- Mg<sub>2</sub>Au<sub>4</sub>CuSn (space group R-3m), neutral V<sub>Au</sub> (14-fold site), 32-atom supercell, referenced to the pure elements: r2SCAN+SOC formation energy 0.05 eV
- AgNi2IO6 (space group R3), neutral Ni-on-Ag antisite, 40-atom cell, from the pure elements: WC (remark: doubtful: it includes the strain energy of another functional's geometry) formation energy -1.07 eV
- Na<sub>4</sub>B<sub>2</sub>O<sub>5</sub> (space group C2/c), neutral V<sub>O</sub>, Wyckoff 4e, x = 0, y = 0.43, z = 0.25, oxygen-rich growth conditions: r2SCAN meta-GGA formation energy 6.10 eV
- MgAg<sub>5</sub>Zn (space group P4/mmm), neutral Zn<sub>Ag</sub> (11-fold site), 28-atom supercell, referenced to the pure elements: r2SCAN meta-GGA formation energy 0.10 eV